DFT results

According to r2SCAN+rVV10, Cs3Bi2Cl6F3 (P-3m1) has a unit-cell volume (Z = 1) of 394.5 Å³ and a volume per atom of 28.18 Å³.
According to r²SCAN, YZn12 (No. 139) has a unit-cell volume of 392.1 Å³ and a number of formula units Z of 2.
At the HSE level, Cs2Zn3S4 (No. 72) shows a conventional cell volume (36 atoms) of 943.6 Å³.
At the GGA-PBEsol level, Ca5Au2 (No. 15) shows a cell volume V (Z = 4) of 857.8 Å³.
According to PET-OMat-S (machine-learned potential), Sb3N5 (Imm2) has a unit cell volume (16 atoms) of 223.4 Å³.
At the r²SCAN level, La4ZnGaN (No. 63) shows a cell volume (28 atoms) of 778.7 Å³ and a volume per atom of 27.81 Å³.
According to r²SCAN, Pr2RuOsP2O2 (No. 115) has a unit cell volume (8 atoms) of 137.0 Å³ and a volume per atom of 17.12 Å³.
At the GGA-PBEsol level, SnLaBiPbO6 (No. 146) shows a volume of the conventional unit cell (hexagonal axes) of 936.1 Å³, a number of formula units Z of 6 and a volume per atom of 15.60 Å³.
At the TM level, InAlMo2O8 (P-3m1) shows a cell volume of 188.2 Å³, a number of atoms in the cell of 12 and a volume per atom of 15.68 Å³.
According to SevenNet-0+D3(BJ) (machine-learned potential), Ti2SnO6 (C222) has a unit cell volume (Z = 2) of 379.1 Å³.
According to SevenNet-l3i5 (machine-learned potential), ReMoO6 (No. 123) has a unit-cell volume of 111.1 Å³, a number of formula units Z of 1 and a volume per atom of 13.88 Å³.
According to SevenNet-l3i5 (machine-learned potential), TaPt (No. 123) has a unit-cell volume (2 atoms) of 33.21 Å³ and a volume per atom of 16.61 Å³.
At the GGA-PBEsol level, AgCuSn2 (No. 156) shows a unit cell volume of 80.65 Å³ and a number of atoms in the cell of 4.
According to GGA-PBEsol, Zr4Ti4Zn4Ga3Si (I222) has a unit cell volume of 522.9 Å³ and a number of atoms in the cell of 32.
According to N12, TiCuAl2 (No. 225) has a volume of the conventional unit cell (16 atoms) of 233.7 Å³.
According to r²SCAN, MnSnN2 (No. 33) has a volume of the conventional unit cell of 224.6 Å³, a number of formula units Z of 4 and a volume per atom of 14.04 Å³.
At the r2SCAN+SOC level, Mo2GeSi3 (No. 38) shows a unit cell volume of 165.3 Å³ and a number of formula units Z of 2.
According to SevenNet-l3i5+D3(BJ) (machine-learned potential), La2Y2N3F3 (No. 6) has a unit cell volume of 160.3 Å³ and a number of atoms in the cell of 10.
According to r²SCAN, AuAlO2 (No. 33) has a unit cell volume of 220.4 Å³ and a number of atoms in the cell of 16.
At the r2SCAN+rVV10 level, Mg5O3(TeO3)2 (No. 1) shows a unit cell volume of 209.4 Å³ and a number of formula units Z of 1.
According to GGA-PBEsol, PtAuSn8 (No. 21) has a volume of the unit cell (20 atoms) of 492.5 Å³.
At the r²SCAN level, Be2Cd2Se3S (No. 8) shows a unit cell volume of 343.9 Å³, a number of atoms in the cell of 16 and a volume per atom of 21.49 Å³.
According to r²SCAN, Sr5Ga2F16 (No. 68) has a unit-cell volume of 1352 Å³, a number of atoms in the cell of 92 and a volume per atom of 14.70 Å³.
At the r²SCAN level, Ba2SiO4 (No. 62) shows a unit cell volume of 523.9 Å³ and a number of atoms in the cell of 28.
According to HSE, MgTa2S4 (Pnnm) has a unit cell volume (Z = 2) of 248.6 Å³.
At the r²SCAN level, Cr3Pd12Zn (No. 123) shows a volume of the conventional unit cell (Z = 1) of 234.7 Å³.
At the r²SCAN level, W3MoAl8 (No. 21) shows a volume of the conventional unit cell of 363.8 Å³ and a number of formula units Z of 2.
At the optB88-vdW level, CsSc2F7 (No. 65) shows a unit cell volume of 300.4 Å³, a number of formula units Z of 2 and a volume per atom of 15.02 Å³.
According to r2SCAN+rVV10, Al2SnO5 (No. 15) has a cell volume V (32 atoms) of 309.4 Å³.
According to r²SCAN, CaBeO2 (No. 122) has a unit cell volume of 161.6 Å³ and a number of atoms in the cell of 16.
According to r²SCAN, Ti3Nb2Ge3 (No. 193) has a cell volume V (16 atoms) of 268.0 Å³.
At the GGA-PBEsol level, Zn3GeO4 (No. 8) shows a conventional cell volume (Z = 2) of 203.6 Å³.